DFT results

formula	space group	theory	bare conduction-electron plasma energy Ep [eV]	unscreened plasma energy (minimum over polarisation directions) [eV]	lowest plasmon frequency [eV]	localised surface plasmon Q factor (−ε1/ε2) for 633 nm light	solar energy absorption of an opaque layer [%]	visible light transmission (VLT) through a 10 nm film [%]
La2Pd4Ga3Sb	P-4m2	DFT-r2SCAN	3.87	2.20	12.27	0.48	38	35